Computed values

BaMgSiO4 (P63), electrons by HSE06+SOC => Seebeck coefficient at 600 K (doping 1e+18 per cm³) -489 μV/K, Seebeck coefficient at 600 K (doping 1e+19 per cm³) -295 μV/K, Seebeck coefficient at 600 K (doping 1e+20 per cm³) -125 μV/K
H1 Li1 O8 P2 V1 (#4) by HSE06 => calculated band gap 2.7 eV
Br3 Cl1 Sb4 Se4 (#8) by TASK => calculated smallest direct gap 1.615 eV
Ca1 Sb2 Zn2 (#164), holes by HSE06+SOC => Seebeck coefficient at 300 K (doping 1e+18 per cm³) 340 μV/K, Seebeck coefficient at 300 K (doping 1e+19 per cm³) 178 μV/K, Seebeck coefficient at 300 K (doping 1e+20 per cm³) 53 μV/K